DFT results

With HSEsol, we obtain for PbMg16Cd7Te8Se16 (No. 6) a magnetic moment of 0.00 μB per atom.